Calculations on orthorhombic zinc monoantimonide with HSEsol yield a volume of the unit cell of 380.6 Å³ and a number of formula units Z of 8.
With MS-B86bl, we obtain for PbSi2Ge3 (#156) a volume of the unit cell of 293.5 Å³ and a number of atoms in the cell of 12.
Calculations on CsCeCdSe3 (#63) with DFT-PBE yield a volume of the unit cell of 836.9 Å³ and a number of atoms in the cell of 24.
With PET-OMat-S (machine-learned potential), we obtain for Mn6Fe4CoGe (#38) a volume of the unit cell of 279.3 Å³ and a number of atoms in the cell of 24.
With BLYP, we obtain for Ta3Nb3CN2 (P3m1) a volume of the unit cell (Z = 1) of 128.5 Å³.
With HSE12s, we obtain for BaSrFe2O6 (#225) a volume of the unit cell of 470.6 Å³ and a number of formula units Z of 4.
Calculations on Hf3Ta2N3 (#139) with DFT-PBE yield a volume of the unit cell (16 atoms) of 217.8 Å³.
With DFT-r2SCAN, we obtain for Y2InGe2 (P4/mbm) a volume of the unit cell (Z = 2) of 227.9 Å³.
With DFT-r2SCAN, we obtain for Hf4NbN4 (I4/m) a volume of the unit cell (18 atoms) of 226.1 Å³.
With DFT-PBE, we obtain for Y2MgSe4 (Fd-3m) a volume of the unit cell of 1595 Å³ and a number of formula units Z of 8.
With DFT-r2SCAN, we obtain for Ti6ZnAs2 (#189) a volume of the unit cell (Z = 1) of 144.4 Å³ and a volume per atom of 16.04 Å³.
With r2SCAN+rVV10, we obtain for In2Pb4Sn (R-3m) a volume of the unit cell (hexagonal axes, Z = 3) of 603.3 Å³.
Calculations on BaRu2SbP (#107) with r2SCAN-L yield a volume of the unit cell of 225.7 Å³ and a number of formula units Z of 2.
Calculations on LaTiNb8 (P4/nmm) with DFT-PBE yield a volume of the unit cell of 393.6 Å³ and a number of atoms in the cell of 20.
With r2SCAN+D3(BJ)-ATM, we obtain for C13H9BrN2O2Te (#14) a volume of the unit cell (Z = 4) of 1245 Å³.
Calculations on Ru4RhPt (#187) with optPBE-vdW yield a volume of the unit cell (6 atoms) of 85.79 Å³.
With rev-vdW-DF2, we obtain for CdPbMg2O4 (#25) a volume of the unit cell (Z = 1) of 132.6 Å³.
Calculations on BaBi2 (#141) with MACE-MPA-0 (machine-learned potential) yield a volume of the unit cell of 448.5 Å³ and a number of atoms in the cell of 12.
With DFT-r2SCAN, we obtain for Au3In3Sn4Bi2 (#156) a volume of the unit cell (Z = 1) of 319.2 Å³ and a volume per atom of 26.60 Å³.
Calculations on MgScHfN3 (#12) with DFT-r2SCAN yield a volume of the unit cell (24 atoms) of 270.5 Å³.
With DFT-PBEsol, we obtain for ScCu2In3 (#191) a volume of the unit cell (6 atoms) of 116.5 Å³.
Calculations on GaAl2P3 (Imm2) with DFT-PBEsol yield a volume of the unit cell (12 atoms) of 244.2 Å³.
Calculations on IrCuZn6 (#25) with DFT-r2SCAN yield a volume of the unit cell (8 atoms) of 107.5 Å³.
Calculations on cesium hexafluoroscandate (#14) with DFT-r2SCAN yield a volume of the unit cell of 442.4 Å³ and a number of formula units Z of 2.